Formula	Symmetry	Functional	Result
RbGdO2	R-3m	r²SCAN	crystal density 6.44 g/cm^3; energy relative to competing phases -119 meV/atom; crystal binding energy relative to isolated atoms 5.48 eV per atom
KAuTl2	P6_3/mmc	r²SCAN	crystal density 8.90 g/cm^3; crystal binding energy relative to isolated atoms 2.27 eV per atom; DOS(E_F) 0.49 per eV per atom
ScMnCu	P4_122	r²SCAN	crystal density 5.69 g/cm^3; energy relative to competing phases -30 meV/atom; crystal binding energy relative to isolated atoms 3.94 eV per atom; DOS(E_F) 0.47 per eV per atom
CsPbBr2Cl	Pnma	r²SCAN+rVV10	crystal density 4.72 g/cm^3; energy relative to competing phases 12 meV/atom; crystal binding energy relative to isolated atoms 3.23 eV per atom